{"compound": "YZrPb", "space_group": "P4/nmm", "method": "r2SCAN+SOC", "theoretical band gap [eV]": 0.0}
{"compound": "Lu2Ta2O7", "space_group": "Fd-3m", "method": "HSE", "theoretical band gap [eV]": 0.0}
{"compound": "Na2BaCuF8", "space_group": "P-1, No. 2", "method": "HSE", "theoretical band gap [eV]": 3.6}
{"compound": "Sr7Ru4O19", "space_group": "C2/m, No. 12", "method": "HSE", "theoretical band gap [eV]": 0.5}
{"compound": "La4SbP3", "space_group": "Pmmm, No. 47", "method": "HSE", "theoretical band gap [eV]": 0.0}
{"compound": "AgCuSnTe3", "space_group": "P21/m", "method": "HSE", "theoretical band gap [eV]": 0.0}
{"compound": "Cu2MgSe2", "space_group": "R-3m", "method": "HSE", "theoretical band gap [eV]": 1.4}
{"compound": "Zn2GaO2N", "space_group": "Cmc21", "method": "HSE06+D3", "theoretical band gap [eV]": 2.7}
{"compound": "L12 Fe3Pt", "method": "OFR2", "theoretical band gap [eV]": 0.0}
{"compound": "Cu2BeGeTe4", "space_group": "I-42m", "method": "HSE", "theoretical band gap [eV]": 0.1}
{"compound": "BeS0.246Se0.754", "space_group": "F-43m", "system": "random alloy", "method": "HSE", "theoretical band gap [eV]": 3.5}
{"compound": "Co3Cr4(PO4)6", "space_group": "P-1", "method": "HSE", "theoretical band gap [eV]": 4.0}
{"compound": "Cs2RbEuCl6", "space_group": "R-3m", "method": "HSE", "theoretical band gap [eV]": 2.7}
{"compound": "CsEuZnO3", "space_group": "Cmcm", "method": "r²SCAN", "theoretical band gap [eV]": 0.4}
{"compound": "SrBeAsH", "space_group": "P3m1", "method": "HSE", "theoretical band gap [eV]": 2.2}
{"compound": "Li2CaMgBrCl5", "space_group": "P1, No. 1", "method": "HSE", "theoretical band gap [eV]": 6.5}
{"compound": "Mg2Y2Rh4Sn3Si", "space_group": "Cm, No. 8", "method": "HSE", "theoretical band gap [eV]": 0.0}
{"compound": "Cs2La2(SeO3)(TeO3)I4", "space_group": "Pm, No. 6", "method": "an optimally tuned hybrid with spin-orbit coupling", "theoretical band gap [eV]": 5.9}
{"compound": "(10-10) Zr6Ga2Al surface", "space_group": "P-62m, No. 189", "system": "6.5 Å thick film", "method": "HSEsol", "theoretical band gap [eV]": 0.0}
{"compound": "PtCu3", "space_group": "I4/mmm, No. 139", "experimental value": "PtCu3 (disordered fcc (A1), Fm-3m): band gap = 0 eV (metallic, no gap)", "method": "r²SCAN", "theoretical band gap [eV]": 0.0}
{"compound": "zinc-blende AlN", "system": "under uniaxial strain of -1.5% in the [111] direction", "experimental value": "unstrained AlN (zinc blende, F-43m): band gap = 5.34 eV (indirect)", "method": "GLLB-SC", "theoretical band gap [eV]": 5.8}
{"compound": "Cu3C", "space_group": "P6322, No. 182", "method": "HSE", "theoretical band gap [eV]": 0.0}
{"compound": "Ta3NbCr2", "space_group": "P4/mmm, No. 123", "method": "HISS", "theoretical band gap [eV]": 0.0}
{"compound": "Mn2CoRhZn4", "space_group": "P4/mmm, No. 123", "system": "m/n superlattice, m = 1, n = 1", "method": "DFT-LDA", "theoretical band gap [eV]": 0.0}
{"compound": "Rb5NbS4Cl2", "space_group": "Amm2, No. 38", "method": "HSE", "theoretical band gap [eV]": 3.5}
{"compound": "Y2O3", "space_group": "Pbcn, No. 60", "experimental value": "Y2O3 (Ia-3): band gap = 5.5 eV", "method": "HSE", "theoretical band gap [eV]": 6.0}
{"compound": "BaHfSi3O9", "space_group": "P-6c2, No. 188", "method": "DD-r2SCANH with spin-orbit coupling", "theoretical band gap [eV]": 8.4}
{"compound": "GaAlN2", "space_group": "P3m1, No. 156", "method": "G0W0 with spin-orbit coupling", "theoretical band gap [eV]": 4.7}
{"compound": "K3LiCe3S8", "space_group": "R-3m, No. 166", "method": "HSE", "theoretical band gap [eV]": 1.9}
{"compound": "Cu2GaTlS4", "space_group": "I-42m, No. 121", "method": "HSE", "theoretical band gap [eV]": 0.6}
{"compound": "Hf2N2Te", "space_group": "P63/mmc, No. 194", "method": "HSE", "theoretical band gap [eV]": 0.0}
{"compound": "Na2Ti3O7", "space_group": "P21/m, No. 11", "system": "r2SCAN-optimized structure", "experimental value": "optical gap = 3.7 eV (pristine, undoped, UV-vis diffuse reflectance)", "method": "PBE0", "theoretical band gap [eV]": 5.6}